r2SCAN predicts that the (311) surface of Ba2BiScO6 (Fm-3m) (ending in half a plane of Bi over BaO3, from the bulk band edges) has a surface ionization energy of 5.22 eV.

r2SCAN predicts that NbPdAu (Pnma) has a mean Bader charge (Nb) of 1.27 e, a mean Bader charge (Pd) of -0.50 e and a mean Bader charge (Au) of -0.76 e.

N12 predicts that CoNiCu3 (Cm) has a volume of 11.0 Å³ per atom.

r2SCAN+rVV10 predicts that zirconium niobium telluride (ZrNbTe4) (C2/m, monoclinic) has a states at the Fermi level of 0.54 per eV per atom.

MS2 predicts that titanium chloride (TiCl4) (P2_1/c, monoclinic) has an energy of formation of -1.69 eV per atom.

r2SCAN+rVV10 predicts that vanadium molybdenum sulfide (V3MoS8) (Cm, monoclinic) has a highest phonon frequency of 442 cm-1, a mean phonon frequency of 278 cm-1, a Debye temperature of the mean phonon frequency of 534 K, a widest phonon gap of 0 cm-1, a zero point energy of 51.7 meV/atom and an isochoric specific heat at 298 K of 0.504 J/(g K).

linear response in PBEsol gives Sc3BN (R-3m, rhombohedral) an electron-phonon coupling λ of 0.30.

r2SCAN gives the Mg-Hf-Rh compound MgHfRh2 (P4/mmm, tetragonal) a nearest neighbours (Hf–Rh) of 2.74 Å and a nearest neighbours (Mg–Rh) of 2.74 Å.

r2SCAN gives BaCaLaBiO6 (P4_2/nnm, tetragonal) a mean electron mass of 0.82 electron masses.

r2SCAN+rVV10 gives the Hf(0001)/Sb2O3(100) interface (remark: this method failed its lab check) a work of separation of 1.84 J/m², a work of adhesion (at most twice the metal's surface energy) of 1.84 J/m² and a contact angle of 99 degrees.

r2SCAN+rVV10 predicts that Pm-3m ScAl3(100) on Fm-3m NbN(100) has a work of separation of 1.92 J/m², a shortest distance across of 2.19 Å and a contact potential of 0.578 eV.

r2SCAN gives CuAlTeSe (I2_12_12_1, orthorhombic) a mean on site force constant (Cu) of 59 N/m, a mean on site force constant (Al) of 148 N/m, a mean on site force constant (Te) of 145 N/m and a mean on site force constant (Se) of 131 N/m.